Calculations on PtIn8O8 [Fm-3m] with r²SCAN with spin–orbit coupling yield a band gap Eg including spin-orbit coupling (r2SCAN) of 1.08 eV.
With r²SCAN with spin–orbit coupling, we obtain for Al3Ca3SbSi2O14 [P321] a band gap Eg including spin-orbit coupling (r2SCAN) of 4.89 eV.
With r²SCAN with spin–orbit coupling, we obtain for strontium zinc oxysulfide [Pnma] a band gap Eg including spin-orbit coupling (r2SCAN) of 3.08 eV.
With r²SCAN with spin–orbit coupling, we obtain for barium pentafluoroaluminate [P212121] a band gap Eg including spin-orbit coupling (r2SCAN) of 8.70 eV.
With r²SCAN with spin–orbit coupling, we obtain for C8H8Ag2N6O7S [Cc] a band gap Eg including spin-orbit coupling (r2SCAN) of 2.05 eV.
Calculations on SiAsSe3 [R-3] with r²SCAN with spin–orbit coupling yield a band gap Eg including spin-orbit coupling (r2SCAN) of 1.37 eV.
With r²SCAN with spin–orbit coupling, we obtain for TaSr3LiO6 [R-3c] a band gap Eg including spin-orbit coupling (r2SCAN) of 4.34 eV.
Calculations on ZnHgSeS [R3m] with r²SCAN with spin–orbit coupling yield a band gap Eg including spin-orbit coupling (r2SCAN) of 0.61 eV.
Calculations on gallium nitride with r²SCAN with spin–orbit coupling yield a band gap Eg including spin-orbit coupling (r2SCAN) of 2.35 eV. As measured, GaN (P63mc) has a band gap of 3.42 eV (direct).
With r²SCAN with spin–orbit coupling, we obtain for PbIrLiH6 [F-43m] a band gap Eg including spin-orbit coupling (r2SCAN) of 2.14 eV.